Simulation summary

formula, space group, theory, formation energy from the elements [eV per atom]
Ta2Nb6O, "I4/mmm, no. 139", r2SCAN, -0.47